1. Sc3MnRu2 [P4/mmm]: MACE-MPA-0 (machine-learned potential) cell volume (6 atoms) 103.2 Å³